FeO in Fm-3m was studied in revPBE (remark: other calculations of this phase find no net moment), where its total spin moment per formula unit equals 4.00 μB.

CuCd2InS4 in I-42m was studied in DFT-HSE06, where its net moment equals 0.00 μB per formula unit.

Within DFT-r2SCAN, melanothallite (Cu2OCl2) is found to have a magnetic moment of 0.00 μB per formula unit.

lithium astatide in P63mc was studied in r²SCAN+rVV10, where its total spin moment equals 0.00 μB/formula unit.